{"formula": "Ag", "sg": "Fm-3m, no. 225", "xc": "EAM (force field)", "cell volume V (4 atoms) [Å³]": 68.41}
{"formula": "Hg4Zn4Se3STe4", "sg": "Pm, no. 6", "xc": "Stillinger-Weber (force field)", "cell volume V [Å³]": 434.1, "number of formula units Z": 1}
{"formula": "Sr3NbAs3O", "sg": "Pnma, no. 62", "xc": "r2SCAN+rVV10", "cell volume V (32 atoms) [Å³]": 884.2}
{"formula": "La3PtCu", "sg": "C2/m", "xc": "PBEsol", "cell volume V [Å³]": 533.8, "number of formula units Z": 4, "volume per atom [Å³]": 26.69}
{"formula": "ScSbS2", "sg": "C2/c, no. 15", "xc": "SevenNet-0 (machine-learned potential)", "cell volume V (Z = 4) [Å³]": 374.3}
{"formula": "SrVOF4", "sg": "Fdd2", "xc": "PBE+U", "cell volume V [Å³]": 1556, "number of atoms in the cell": 112}
{"formula": "GeBr2", "sg": "Cmcm, no. 63", "xc": "r2SCAN+rVV10", "cell volume V (12 atoms) [Å³]": 421.7}
{"formula": "KSO2Br", "sg": "Pmmn, no. 59", "xc": "r2SCAN+rVV10", "cell volume V [Å³]": 217.7, "number of formula units Z": 2}
{"formula": "ScGe3B3", "sg": "R3m, no. 160", "xc": "PBEsol", "cell volume V (hexagonal axes, Z = 3) [Å³]": 346.1}
{"formula": "SrSiN2", "sg": "P21/c", "xc": "r2SCAN", "cell volume V [Å³]": 220.3, "number of formula units Z": 4}
{"formula": "tugtupite (Na4BeAlSi4O12Cl)", "xc": "r2SCAN", "cell volume V (Z = 2) [Å³]": 659.6}
{"formula": "Ge3Se2Br2", "sg": "Cm, no. 8", "xc": "r2SCAN+rVV10", "cell volume V (14 atoms) [Å³]": 372.1}
{"formula": "Hg3Zn3Te5Se", "sg": "P31m, no. 157", "xc": "Stillinger-Weber (force field)", "cell volume V (12 atoms) [Å³]": 357.2, "volume per atom [Å³]": 29.76}
{"formula": "Y2Pt9Al16", "sg": "Immm, no. 71", "xc": "r2SCAN", "cell volume V (Z = 2) [Å³]": 893.7, "volume per atom [Å³]": 16.55}
{"formula": "Tl2V3O8", "sg": "P4bm, no. 100", "xc": "r2SCAN+U", "cell volume V (26 atoms) [Å³]": 433.2, "volume per atom [Å³]": 16.66}
{"formula": "Rb2NiH4", "sg": "I4/mmm", "xc": "r2SCAN", "cell volume V [Å³]": 277.4, "number of formula units Z": 2, "volume per atom [Å³]": 19.81}
{"formula": "BaIr2In9", "sg": "P6/mmm", "xc": "r2SCAN", "cell volume V [Å³]": 298.4, "number of formula units Z": 1}
{"formula": "Sc4MoAl3", "sg": "Fmmm, no. 69", "xc": "PBEsol", "cell volume V (Z = 4) [Å³]": 594.5, "volume per atom [Å³]": 18.58}
{"formula": "VNiPt2", "sg": "Pmmn, no. 59", "xc": "r2SCAN", "cell volume V (8 atoms) [Å³]": 107.1}
{"formula": "Ga3BN3As", "sg": "P3m1", "xc": "HSE06", "cell volume V [Å³]": 96.06, "number of formula units Z": 1}
{"formula": "Sr2CdH6", "sg": "I4/mmm", "xc": "r2SCAN", "cell volume V (18 atoms) [Å³]": 232.9, "volume per atom [Å³]": 12.94}
{"formula": "TaMnPt6", "sg": "P4/mmm, no. 123", "xc": "SevenNet-0 (machine-learned potential)", "cell volume V (Z = 1) [Å³]": 125.8}
{"formula": "CrSAt", "sg": "Pmmn, no. 59", "xc": "r2SCAN+rVV10", "cell volume V (Z = 2) [Å³]": 160.4}
{"formula": "TiTa2Al", "sg": "P4/mmm, no. 123", "xc": "AM05", "cell volume V [Å³]": 66.50, "number of atoms in the cell": 4, "volume per atom [Å³]": 16.62}